Computed values

With evGW0 from r2SCAN, we obtain for H2S5 (C2/c, No. 15) a least direct gap by evGW0 of 4.87 eV.

Experiment gives RuS2 (Pa-3) a smallest direct gap of 1.85 eV. With evGW0 from r2SCAN, we obtain for pyrite-type RuS2 (Pa-3, No. 205) a least direct gap by evGW0 of 1.29 eV.

As measured, BeO (P63mc) has a band gap of 10.4 eV. Calculations on wurtzite BeO with evGW0 from r2SCAN yield a least direct gap by evGW0 of 11.51 eV.